Simulation summary

We ran r2SCAN+rVV10 on Ta3Se2S4 (P3m1) and found that its net magnetic moment is 0.24 μB/atom.

We ran r2SCAN+rVV10 on CeYbPo3 (Cmcm) and found that its net magnetic moment is 0.00 μB/atom.

When Hf2MoGe2 (P4/mbm) is calculated with r²SCAN, the net magnetic moment is 0.00 μB/atom.

When V6InSn (Pm-3) is calculated with r²SCAN, the net magnetic moment is 0.00 μB/atom.

We ran r²SCAN on Na3NiMn3S8 (R-3m) and found that its net magnetic moment is 0.18 μB/atom.

We ran r2SCAN+U+rVV10 on RbCaFe2Br8 (P-1) and found that its net magnetic moment is 0.00 μB/atom.

We ran r2SCAN+rVV10 on CsCuRhCl6 (C2) and found that its net magnetic moment is 0.11 μB/atom.

When Sn3SiO5 (Pbcm) is calculated with r2SCAN+rVV10, the net magnetic moment is 0.00 μB/atom.

We ran GGA-PBEsol on Ta2CrFe (Pm-3m) (remark: doubtful) and found that its net magnetic moment is 0.03 μB/atom.

We ran HSE06+D3 on Li2Mg2S3 (Imm2) and found that its net magnetic moment is 0.00 μB/atom.

We ran r2SCAN+rVV10 on CsLiCuBi (P-3m1) (remark: the magnetic order is undecided) and found that its net magnetic moment is 0.06 μB/atom.

When Sr10Ca (C2/m) is calculated with r²SCAN, the net magnetic moment is 0.20 μB/atom.

When γ-Fe2SiO4 (Fd-3m) is calculated with HSE, the net magnetic moment is 0.00 μB/atom.

We ran r2SCAN+rVV10 on AcCuTe2 (P2_1/c) and found that its net magnetic moment is 0.00 μB/atom.

When Ti4NbAl (P2_1/m) is calculated with r²SCAN (remark: the magnetic order is undecided), the net magnetic moment is 0.00 μB/atom.

When Ti8GeBi2 (C2/m) is calculated with r²SCAN, the net magnetic moment is 0.09 μB/atom.

We ran rMS-RPBEl on TaNbCo3Ni3 (Amm2) and found that its net magnetic moment is 0.16 μB/atom.

When Ti3IrPtIn3 (P-6) is calculated with r²SCAN, the net magnetic moment is 0.01 μB/atom.

We ran GGA-PBEsol on V4CdO10 (Amm2) ([001] axis strained uniaxially by +1.5%) and found that its net magnetic moment is 0.13 μB/atom.

We ran r²SCAN on AcSnRuO6 (P-31c) and found that its net magnetic moment is 0.00 μB/atom.

We ran r²SCAN on Fe3Co2As4 (Cm) and found that its net magnetic moment is 1.10 μB/atom.

When CsAuMnTe2 (Cmme) (parallel spins) is calculated with SOGGA11, the net magnetic moment is 1.00 μB/atom.

When wolframite-type MnReO4 (P2/c) is calculated with r2SCAN+U, the net magnetic moment is 0.00 μB/atom.

When Ni2Pd4Cu3 (C2/m) is calculated with r²SCAN, the net magnetic moment is 0.23 μB/atom.

We ran r²SCAN on Ca2Ni9Ga8 (R-3m) and found that its net magnetic moment is 0.00 μB/atom.

When BaTiN2 (P4/nmm) is calculated with r²SCAN, the net magnetic moment is 0.00 μB/atom.

We ran r²SCAN on WO3 (P4/nmm) and found that its net magnetic moment is 0.00 μB/atom.

We ran HSE06+D3 on 1T-SnSe2 (P-3m1) and found that its net magnetic moment is 0.00 μB/atom.

When alpha-Pu2O3 is calculated with r2SCAN+U, the net magnetic moment is 2.00 μB/atom.

We ran r2SCAN+U on ZnFeCrO4 (Imma) and found that its net magnetic moment is 0.29 μB/atom.

When the (010) surface of CoCrP2 (P21/m) (9.2 Å film) is calculated with GGA-PBEsol, the net magnetic moment is 0.15 μB/atom.

We ran r²SCAN on Cs2BaPu2O7 (I4/mmm) and found that its net magnetic moment is 0.00 μB/atom.